Formula & Symmetry & Theory & Result \\
\hline
monoclinic TaW & #10 & EAM (force field) & unit-cell volume (6 atoms) 100.9 Å³ \\
rhombohedral GaAl$_6$N$_3$P$_4$ & #160 & DFT (PBEsol) & unit-cell volume (hexagonal axes, 42 atoms) 669.7 Å³ \\